Calculations on Rb$_{2}$Ga$_{2}$P$_{2}$S$_{9}$ [#31] with r2SCAN and r2SCAN+rVV10 yield an electronic permittivity of 3.91, an ionic permittivity of 2.31, a refractive index of 1.98, a birefringence of 0.037, a reflectance below the gap of 0.108 and an electronic polarisability of 47.4 Å³ per formula unit.

With r2SCAN, we obtain for In$_{2}$TeS$_{2}$ [#109] an electronic permittivity of 5.52.

With HSE06, we obtain for Mg$_{2}$SbO$_{2}$(AsO$_{4}$) [#63] an electronic permittivity of 3.21, a refractive index of 1.79, a birefringence of 0.126, a reflectance below the gap of 0.080 and an electronic polarisability of 13.1 Å³ per formula unit.

With HSE06, we obtain for CuScSnSe$_{2}$S [#63] an electronic permittivity of 11.6, a refractive index of 3.41, a birefringence of 0.053, a reflectance below the gap of 0.299 and an electronic polarisability of 23.3 Å³ per formula unit.